{"compound": "Sr2Zn3Al", "space_group": "Cm", "method": "r²SCAN+SOC", "formation energy per atom [eV/atom]": -0.26}
{"compound": "TlCuMnBr₆", "space_group": "P312", "method": "r²SCAN+U+rVV10", "absolute value of the spin moment μ_S at the Cu site (SOC included) [Bohr magnetons]": 0.19, "absolute value of the spin moment μ_S at the Mn site (SOC included) [Bohr magnetons]": 4.51, "total spin magnetization with SOC [μB per formula unit]": 5.09}
{"compound": "NiRh₂B", "space_group": "Pnma", "method": "r²SCAN", "magnetic moment on the nickel atom [Bohr magnetons]": 0.90, "magnetic moment on the rhodium atom [Bohr magnetons]": 0.48, "magnetic moment on the boron atom [Bohr magnetons]": -0.04}
{"compound": "rutile SnO₂", "system": "under biaxial strain of +0.75% in the (100) plane", "method": "GW (G0W0 from PBEsol)", "computed direct gap E_g,dir [eV]": 2.423, "measured": "SnO2 (P42/mnm): band gap = 3.7 eV (n-type)"}
{"compound": "CsCd₂", "space_group": "Imma", "method": "r²SCAN", "volume-normalized absorption cross section of a small nanosphere in water (400–700 nm) [μm²/μm³]": 22, "volume-normalized absorption cross section of a small nanosphere in water (700–1350 nm) [μm²/μm³]": 11}
{"compound": "Lu(OH)2Cl", "space_group": "Pnma", "method": "r²SCAN+rVV10", "bulk modulus [GPa]": 65}
{"compound": "alpha-GaTe", "system": "at T = 600 K", "method": "r²SCAN+rVV10", "κ-weighted median phonon group velocity for transport along the most conductive direction [km/s]": 1.4, "median τ_ph (heat carriers, highest-κ direction) [ps]": 15}
{"compound": "Sr₂MgS₃", "space_group": "Pnma", "method": "r²SCAN", "nearest-neighbour bond length d(Mg–S) [Å]": 2.41, "nearest-neighbour bond length d(Sr–S) [Å]": 2.96}
{"compound": "Ti₂Co₂IrPtZn₂", "space_group": "P4̄m2", "method": "r²SCAN", "nearest-neighbour bond length d(Ti–Co) [Å]": 2.58, "nearest-neighbour bond length d(Ti–Ir) [Å]": 2.58, "nearest-neighbour bond length d(Co–Zn) [Å]": 2.60, "nearest-neighbour bond length d(Pt–Zn) [Å]": 2.60}
{"compound": "LiAlSn2O6", "space_group": "R3", "method": "rigid-ion Morse (force field)", "bulk modulus [GPa]": 164}
{"compound": "Er₂CdGe₂", "space_group": "P4/mbm", "method": "r²SCAN", "unscreened plasma frequency [eV]": 3.1, "RMS Fermi speed [×10⁶ m/s]": 0.54, "logarithmic moment ω_ln of the Eliashberg function [meV]": 12, "root-mean-square phonon energy ħω_2 weighted by electron–phonon coupling [meV]": 15, "λ⟨ω²⟩ [meV²]": 65, "energy below which phonons contribute 50% of the EPC constant λ [meV]": 13}
{"compound": "NiFeGaO4", "space_group": "P4122", "method": "r²SCAN+U", "bulk modulus [GPa]": 205}
{"compound": "V₆MnGa", "space_group": "Pm3̄", "method": "r²SCAN", "V 3d orbital occupancy per atom": 4.0, "normalized first moment of the occupied V 3d projected density of states about E_F [eV]": -1.64, "Mn 3d orbital occupancy per atom": 5.7, "normalized first moment of the occupied Mn 3d projected density of states about E_F [eV]": -2.52, "Ga 4s orbital occupancy per atom": 1.2, "normalized first moment of the occupied Ga 4s projected density of states about E_F [eV]": -7.47}
{"compound": "Zr3Rh2AuZn3", "space_group": "P-62m", "method": "r²SCAN", "total DOS at the Fermi energy calculated with SOC [per eV per atom]": 0.62}
{"compound": "cubic Mg₂Ge", "system": "Rh dopant on a Mg site, 12.5% Rh doping", "method": "GAM", "computed E_gap (HOMO-LUMO) [eV]": 0.000}
{"compound": "Y₄SnPTe₂", "space_group": "Imma", "method": "HSE06", "formation energy per atom [eV/atom]": -1.44}